Simulation summary

Task: estimate the GGA-PBE result for Fe2PtPd (I4/mmm) (remark: another spin order may be lower).
Answer: magnetic moment 6.66 μB/formula unit

Task: estimate the r2SCAN+U result for Li16Hf8WMo7O48 (P1).
Answer: magnetic moment 0.00 μB/formula unit

Q: What does GGA-PBEsol give for ScRuNi2O6 (R3) (remark: not the ground state)?
A: The magnetic moment is 2.70 μB/formula unit.

Q: What does r²SCAN give for Zr3Sn2B4 (P-3m1)?
A: The magnetic moment is 0.00 μB/formula unit.

Q: What does r²SCAN give for CrTaN2 (Cm) (remark: not the ground state)?
A: The magnetic moment is 2.96 μB/formula unit.

Q: What does LDA give for Fe4AuGeC2 (P-6m2) (remark: another spin order may be lower)?
A: The magnetic moment is 3.84 μB/formula unit.

Task: estimate the r²SCAN result for inverse perovskite Sm3InN (remark: other calculations of this phase find no net moment).
Answer: magnetic moment 16.67 μB/formula unit

Q: What does HSE give for Ag2SnTe3 (Cmc21)?
A: The magnetic moment is 0.00 μB/formula unit.

Task: estimate the DSH result for Cd2MnI2Cl4 (C2/m) (remark: another spin order may be lower).
Answer: magnetic moment 5.00 μB/formula unit

Q: What does HSE give for Ni3PdCu (Cmcm) (remark: another spin order may be lower)?
A: The magnetic moment is 2.93 μB/formula unit.

Task: estimate the r2SCAN+U result for YbVO3 (P-1).
Answer: magnetic moment 1.0 μB/formula unit

Q: What does r²SCAN give for Hg2PbSiP4 (I-4)?
A: The magnetic moment is 0.00 μB/formula unit.